With r2SCAN, we obtain for NaTaSiO5 (C2/c, monoclinic) a volume of the unit cell of 390.1 Å³ and a number of atoms in the cell of 32.

Calculations on intermetallic ScPt2 (Fd-3m, cubic) with r2SCAN yield a volume of the unit cell (Z = 8) of 416.6 Å³.

With PBE, we obtain for Co4InBi (P-6m2) a volume of the unit cell (6 atoms) of 88.67 Å³.

With r2SCAN+rVV10, we obtain for the magnesium lead phosphide Mg2PbP2 (P-3m1, trigonal) a volume of the unit cell of 112.6 Å³ and a number of atoms in the cell of 5.

Calculations on KH2SI (Pmma) with HSE06 yield a volume of the unit cell (10 atoms) of 313.3 Å³.

Calculations on Hf3TiMo2C4N2 (C2, monoclinic) with TM yield a volume of the unit cell (24 atoms) of 265.6 Å³.

With r2SCAN+D3(BJ), we obtain for Ba4Se3Te (I4/mmm, tetragonal) a volume of the unit cell of 607.6 Å³, a number of formula units Z of 2 and a volume per atom of 37.98 Å³.

Calculations on Kr (P6_3/mmc, hexagonal) with r2SCAN+D3(BJ) yield a volume of the unit cell of 92.62 Å³, a number of atoms in the cell of 2 and a volume per atom of 46.31 Å³.

With HSEsol, we obtain for alpha-RbN3 a volume of the unit cell of 291.5 Å³ and a number of formula units Z of 4.

With PET-MAD-S 1.6 (machine-learned potential), we obtain for In2Al2As3Sb (R3m, rhombohedral) a volume of the unit cell (hexagonal axes) of 648.4 Å³, a number of atoms in the cell of 24 and a volume per atom of 27.02 Å³.

Calculations on the potassium holmium yttrium selenide K3Ho2YSe6 (C2/m, monoclinic) with r2SCAN+rVV10 yield a volume of the unit cell (Z = 2) of 678.0 Å³.

Calculations on the cesium copper oxide CsCu3O2 (P-3m1, trigonal) with r2SCAN+rVV10 yield a volume of the unit cell of 120.9 Å³ and a number of atoms in the cell of 6.

Calculations on the molybdenum ruthenium nitride MoRuN2 (Pnnm, orthorhombic) with MACE-MPA-0 (machine-learned potential) (remark: doubtful: the cells may differ in a second way, such as a distortion that only some of them made, so their differences needn't come from the stated change) yield a volume of the unit cell of 77.46 Å³, a number of formula units Z of 2 and a volume per atom of 9.683 Å³.

With r2SCAN+D3(BJ), we obtain for Al2SnI2Br4 (P1) a volume of the unit cell of 321.1 Å³, a number of atoms in the cell of 9 and a volume per atom of 35.68 Å³.

Calculations on MgV3O6 (P1) with r2SCAN+U+rVV10 yield a volume of the unit cell of 107.5 Å³ and a number of atoms in the cell of 10.

With PET-MAD-S 1.6 (machine-learned potential), we obtain for AuCu3-type ThSn3 a volume of the unit cell (4 atoms) of 104.4 Å³.

Calculations on Bi2GeTe4 (I-4m2, tetragonal) with PBEsol yield a volume of the unit cell of 451.5 Å³ and a number of atoms in the cell of 14.

Calculations on TaNbAsP (Imm2, orthorhombic) with PBE yield a volume of the unit cell of 134.5 Å³ and a number of formula units Z of 2.

With MACE-MPA-0 (machine-learned potential), we obtain for the indium silver tin antimonide In2Ag2SnSb (P4mm, tetragonal) a volume of the unit cell (6 atoms) of 149.9 Å³.

With SevenNet-l3i5 (machine-learned potential), we obtain for the sodium silver chloride NaAgCl2 (P4/mmm, tetragonal) a volume of the unit cell (Z = 1) of 89.89 Å³.

With r2SCAN, we obtain for La2NSeF (Cmme, orthorhombic) a volume of the unit cell of 430.8 Å³ and a number of atoms in the cell of 20.

With r2SCAN, we obtain for the calcium tungsten oxide Ca3WO6 (R-3, rhombohedral) a volume of the unit cell (hexagonal axes, 60 atoms) of 840.0 Å³.

With LDA, we obtain for intermetallic Ba2Au3Ga (Pmm2, orthorhombic) a volume of the unit cell (6 atoms) of 158.3 Å³ and a volume per atom of 26.38 Å³.

Calculations on the gold silver germanide Au6Ag2Ge (Cmmm, orthorhombic) with r2SCAN yield a volume of the unit cell of 322.3 Å³ and a number of atoms in the cell of 18.

With PBEsol, we obtain for Si2GeC (Cm) a volume of the unit cell of 252.0 Å³ and a number of formula units Z of 4.

Calculations on InGaAsSb (Pmm2) with PBEsol yield a volume of the unit cell of 113.6 Å³ and a number of formula units Z of 1.

With PBE, we obtain for intermetallic Mn2CuAgIn8 (P422, tetragonal) a volume of the unit cell (12 atoms) of 255.5 Å³ and a volume per atom of 21.30 Å³.

Calculations on the copper lead arsenide Cu2PbAs2 (I-42d, tetragonal) with PBEsol+D3 yield a volume of the unit cell of 416.8 Å³, a number of formula units Z of 4 and a volume per atom of 20.84 Å³.

With PET-OMat-S (machine-learned potential), we obtain for Ti3HfCN3 (R3m, rhombohedral) a volume of the unit cell (hexagonal axes) of 248.1 Å³ and a number of formula units Z of 3.

With r2SCAN, we obtain for pyrochlore Nd2Ti2O7 a volume of the unit cell (Z = 8) of 1101 Å³.

Calculations on intermetallic Y2Hf2Zr3Ti (Fmm2, orthorhombic) with PET-OMat-S (machine-learned potential) yield a volume of the unit cell (32 atoms) of 773.0 Å³ and a volume per atom of 24.16 Å³.

With r2SCAN+U, we obtain for BiMnVO5 (P21/c) a volume of the unit cell of 467.2 Å³ and a number of formula units Z of 4.